Computed values

compound	symmetry	theory	result
rhombohedral Au2GeBi	R3m	r2SCAN	Au 5d PDOS at E_F (states/eV/Au atom) 0.13; Ge 4s PDOS at E_F (states/eV/Ge atom) 0.075; Ge 4p PDOS at E_F (states/eV/Ge atom) 0.54; Bi 6s PDOS at E_F (states/eV/Bi atom) 0.029; Bi 6p PDOS at E_F (states/eV/Bi atom) 0.67
trigonal IrLiTeO6	P-31c	r2SCAN	Ir 5d PDOS at E_F (states/eV/Ir atom) 0.87; Te 5s PDOS at E_F (states/eV/Te atom) 0.032; Te 5p PDOS at E_F (states/eV/Te atom) 0.024; O 2p PDOS at E_F (states/eV/O atom) 0.13
tetragonal CrPdTeO6	P42nm	r2SCAN	Pd 4d PDOS at E_F (states/eV/Pd atom) 0.57; Cr 3d PDOS at E_F (states/eV/Cr atom) 0.10; Te 5s PDOS at E_F (states/eV/Te atom) 0.030; Te 5p PDOS at E_F (states/eV/Te atom) 0.017; O 2p PDOS at E_F (states/eV/O atom) 0.077
Ag2AlSnS4	I-4	r2SCAN	Ag 4d PDOS at E_F (states/eV/Ag atom) 0.025; Al 3p PDOS at E_F (states/eV/Al atom) 0.031; Sn 5s PDOS at E_F (states/eV/Sn atom) 0.34; Sn 5p PDOS at E_F (states/eV/Sn atom) 0.003; S 3p PDOS at E_F (states/eV/S atom) 0.18
Y2CoPt	Amm2	r2SCAN	Y 4d PDOS at E_F (states/eV/Y atom) 0.82; Co 3d PDOS at E_F (states/eV/Co atom) 0.74; Pt 5d PDOS at E_F (states/eV/Pt atom) 0.15
tetragonal Cu2HfSc3	P4mm	r2SCAN	Sc 3d PDOS at E_F (states/eV/Sc atom) 1.03; Hf 5d PDOS at E_F (states/eV/Hf atom) 1.32; Cu 3d PDOS at E_F (states/eV/Cu atom) 0.13
PtAuZn4	C2/m	r2SCAN	Pt 5d PDOS at E_F (states/eV/Pt atom) 0.17; Au 5d PDOS at E_F (states/eV/Au atom) 0.046; Zn 3d PDOS at E_F (states/eV/Zn atom) 0.007
tetragonal Sn3GaIn12	P4/mmm	r2SCAN	In 5s PDOS at E_F (states/eV/In atom) 0.13; In 5p PDOS at E_F (states/eV/In atom) 0.28; Ga 4s PDOS at E_F (states/eV/Ga atom) 0.11; Ga 4p PDOS at E_F (states/eV/Ga atom) 0.35; Sn 5s PDOS at E_F (states/eV/Sn atom) 0.082; Sn 5p PDOS at E_F (states/eV/Sn atom) 0.46
hexagonal GaAuMg	P-62m	r2SCAN	Au 5d PDOS at E_F (states/eV/Au atom) 0.062; Ga 4s PDOS at E_F (states/eV/Ga atom) 0.060; Ga 4p PDOS at E_F (states/eV/Ga atom) 0.42
Nb2MoIn	P4/mmm	r2SCAN	Nb 4d PDOS at E_F (states/eV/Nb atom) 1.01; Mo 4d PDOS at E_F (states/eV/Mo atom) 0.38; In 5s PDOS at E_F (states/eV/In atom) 0.011; In 5p PDOS at E_F (states/eV/In atom) 0.12
tetragonal Ga5ZnCo2	P42/m	r2SCAN	Co 3d PDOS at E_F (states/eV/Co atom) 0.48; Zn 3d PDOS at E_F (states/eV/Zn atom) 0.005; Ga 4s PDOS at E_F (states/eV/Ga atom) 0.014; Ga 4p PDOS at E_F (states/eV/Ga atom) 0.12
hexagonal ZnLa2Si3	P-6m2	r2SCAN	La 5d PDOS at E_F (states/eV/La atom) 0.29; La 4f PDOS at E_F (states/eV/La atom) 0.052; Zn 3d PDOS at E_F (states/eV/Zn atom) 0.004; Si 3p PDOS at E_F (states/eV/Si atom) 0.11
orthorhombic CoFe2	Cmcm	r2SCAN	Fe 3d PDOS at E_F (states/eV/Fe atom) 0.32; Co 3d PDOS at E_F (states/eV/Co atom) 0.14
hexagonal CdPdLa	P-62m	r2SCAN	La 5d PDOS at E_F (states/eV/La atom) 1.09; La 4f PDOS at E_F (states/eV/La atom) 0.14; Pd 4d PDOS at E_F (states/eV/Pd atom) 0.13; Cd 4d PDOS at E_F (states/eV/Cd atom) 0.008
rhombohedral Al3PdLa2	R-3m	r2SCAN	La 5d PDOS at E_F (states/eV/La atom) 0.70; La 4f PDOS at E_F (states/eV/La atom) 0.089; Pd 4d PDOS at E_F (states/eV/Pd atom) 0.24; Al 3p PDOS at E_F (states/eV/Al atom) 0.28
Mg2Co3Si	R-3m	r2SCAN	Co 3d PDOS at E_F (states/eV/Co atom) 0.73; Si 3p PDOS at E_F (states/eV/Si atom) 0.43
tetragonal Zn2Pt9Hf	P4/mmm	r2SCAN	Hf 5d PDOS at E_F (states/eV/Hf atom) 0.27; Pt 5d PDOS at E_F (states/eV/Pt atom) 0.76; Zn 3d PDOS at E_F (states/eV/Zn atom) 0.013
orthorhombic Cu3Mg2	Cmce	r2SCAN	Cu 3d PDOS at E_F (states/eV/Cu atom) 0.080
orthorhombic Ga2In	Imma	r2SCAN	In 5s PDOS at E_F (states/eV/In atom) 0.13; In 5p PDOS at E_F (states/eV/In atom) 0.26; Ga 4s PDOS at E_F (states/eV/Ga atom) 0.069; Ga 4p PDOS at E_F (states/eV/Ga atom) 0.33
tetragonal AlNiCu2	P4/mmm	r2SCAN	Cu 3d PDOS at E_F (states/eV/Cu atom) 0.16; Ni 3d PDOS at E_F (states/eV/Ni atom) 0.80; Al 3p PDOS at E_F (states/eV/Al atom) 0.54
CrFe	Cmme	r2SCAN	Cr 3d PDOS at E_F (states/eV/Cr atom) 0.73; Fe 3d PDOS at E_F (states/eV/Fe atom) 0.43
orthorhombic Zn5MoZr6	Cmmm	r2SCAN	Zr 4d PDOS at E_F (states/eV/Zr atom) 0.93; Mo 4d PDOS at E_F (states/eV/Mo atom) 0.33; Zn 3d PDOS at E_F (states/eV/Zn atom) 0.014
VRhIr	Cmcm	r2SCAN	V 3d PDOS at E_F (states/eV/V atom) 1.02; Rh 4d PDOS at E_F (states/eV/Rh atom) 0.45; Ir 5d PDOS at E_F (states/eV/Ir atom) 0.47
monoclinic La4As2PTe	P2/m	r²SCAN+rVV10	La 5d PDOS at E_F (states/eV/La atom) 0.40; La 4f PDOS at E_F (states/eV/La atom) 0.056; As 4s PDOS at E_F (states/eV/As atom) 0.001; As 4p PDOS at E_F (states/eV/As atom) 0.063; P 3p PDOS at E_F (states/eV/P atom) 0.065; Te 5s PDOS at E_F (states/eV/Te atom) 0.001